Simulation summary

Task: estimate the DFT (r2SCAN) result for O2ScSeY in P21/m.
Answer: vib. free energy (50 K) 54 meV/atom, vib. free energy (100 K) 52 meV/atom, vib. free energy (200 K) 40 meV/atom, vib. free energy (298 K) 20 meV/atom, vib. free energy (600 K) -81 meV/atom and vib. free energy (1000 K) -272 meV/atom